formula, symmetry, functional, result
Au₄Mg₅Rh, "P4/mmm, No. 123", r²SCAN, nearest neighbours (Mg–Rh) 2.70 Å; nearest neighbours (Mg–Au) 2.81 Å
Li₂O₃Rh, "Fddd, No. 70", r²SCAN, nearest neighbours (Rh–O) 2.00 Å; nearest neighbours (Li–O) 2.06 Å
K3Na3PuI8, R-3m, r²SCAN+U, nearest neighbours (Na–I) 3.27 Å; nearest neighbours (Pu–I) 3.27 Å; nearest neighbours (K–I) 3.51 Å
MnMo₈Nb₂, "C2/m, No. 12", r²SCAN, nearest neighbours (Mo–Mo) 2.67 Å; nearest neighbours (Mo–Mn) 2.71 Å; nearest neighbours (Nb–Mo) 2.74 Å
Ti6NbBi, Amm2, r²SCAN, nearest neighbours (Ti–Ti) 2.74 Å; nearest neighbours (Ti–Nb) 2.76 Å; nearest neighbours (Ti–Bi) 2.90 Å
Cs₂Li₂NbTe₄, "C222, No. 21", r²SCAN+rVV10, nearest neighbours (Nb–Te) 2.67 Å; nearest neighbours (Li–Te) 2.78 Å; nearest neighbours (Cs–Te) 3.91 Å
Br₂CdI₂K₂, "Ama2, No. 40", r²SCAN+rVV10, nearest neighbours (Cd–Br) 2.62 Å; nearest neighbours (Cd–I) 2.79 Å; nearest neighbours (K–Br) 3.21 Å
AsSc₅Se₅, "C2/m, No. 12", r²SCAN, nearest neighbours (Sc–Se) 2.65 Å; nearest neighbours (Sc–As) 2.67 Å
La2CrAl3, P63/mmc, r²SCAN, nearest neighbours (Cr–Al) 2.84 Å; nearest neighbours (La–La) 3.32 Å
CZr₃, "R3̄m, No. 166", r²SCAN, nearest neighbours (Zr–C) 2.31 Å; nearest neighbours (Zr–Zr) 3.23 Å
AlMg₂Sr, "Cmcm, No. 63", r²SCAN, nearest neighbours (Mg–Al) 2.93 Å; nearest neighbours (Sr–Al) 3.34 Å
CoHf₂Ni₆, "C2/m, No. 12", r²SCAN, nearest neighbours (Ni–Ni) 2.32 Å; nearest neighbours (Co–Ni) 2.33 Å; nearest neighbours (Hf–Ni) 2.69 Å